Task: estimate the r²SCAN result for intermetallic Mg4Cu2Zn in R-3m.
Answer: states at the Fermi level 0.28 per eV per atom